We ran r²SCAN with HSE06 band edges on B on Si's site in kyanite (Al2SiO5) (P-1) (site 2i at 0.21 0.7 0.07) (remark: further charges may be stable) and found that its PL band width W(300 K) for electron capture by the 0 state is 0.93 eV. We ran r²SCAN with HSE06 band edges on a N-on-O substitution (N_{O}) in Sr2Al2O5 (Ima2, no. 46) (site 8c at 0.14 0.05 0.49) and found that its PL band width W(300 K) for electron capture by the 0 state is 0.73 eV. We ran r²SCAN with HSE06 band edges on the Se vacancy (V_{Se}) in Ag2Al2Se3S (C2, no. 5) (site 2a at 0 0.71 0) and found that its emission FWHM at 300 K for hole capture in charge state -1 is 0.29 eV. We ran r²SCAN with HSE06 band edges on the Ba vacancy (V_{Ba}) in BaGeTeO6 (P312, no. 149) and found that its PL band width W(300 K) for electron capture by the -1 state is 0.84 eV.